Calculated properties

With PBEsol+DMFT, we obtain for tetragonal Ru2Ta2W (space group #107) an electronic heat capacity coefficient of 19.830 mJ/(mol K²).
Calculations on orthorhombic OPbTi3 (space group #63) with PBEsol+DMFT yield an electronic heat capacity coefficient of 14.920 mJ/(mol K²).
With PBEsol+DMFT, we obtain for tetragonal Ni2PtZn (space group #119) an electronic heat capacity coefficient of 29.492 mJ/(mol K²).
Calculations on orthorhombic AgCo7 (space group #42) ((001) biaxial strain, ε = +3%) with PBEsol+DMFT yield an electronic heat capacity coefficient of 173.20 mJ/(mol K²).
Calculations on TiAl2Pt (space group P4/mmm) with PBEsol+DMFT yield an electronic heat capacity coefficient of 5.540 mJ/(mol K²).
Calculations on rhombohedral Co2Ni3Pt(0001) (space group #166) (film 12.4 angstroms in thickness) with PBEsol+DMFT yield an electronic heat capacity coefficient of 160.44 mJ/(mol K²).
Calculations on hexagonal In3Ni2Se6V (space group #189) with PBEsol+DMFT yield an electronic heat capacity coefficient of 34.58 mJ/(mol K²).
With PBEsol+DMFT, we obtain for rhombohedral BiCo2MgO6 (space group #146) (-3% biaxial strain in (0001), no Poisson relaxation) an electronic heat capacity coefficient of 10.96 mJ/(mol K²).